{"compound": "CuZnS2", "space_group": "Pmc21", "method": "DFT-PBE", "unit cell volume [Å³]": 152.3, "number of atoms in the cell": 8}
{"compound": "monoclinic BrFe2I5", "space_group": "Cm", "method": "r2SCAN+rVV10", "volume of the unit cell [Å³]": 545.1, "number of formula units Z": 2}
{"compound": "ellisite (AsS3Tl3)", "method": "MACE-MPA-0 (machine-learned potential)", "cell volume V (hexagonal axes) [Å³]": 603.3, "number of formula units Z": 3}
{"compound": "orthorhombic CuHgITe", "space_group": "Pmc2_1", "method": "r2SCAN+rVV10", "unit cell volume (Z = 2) [Å³]": 245.0}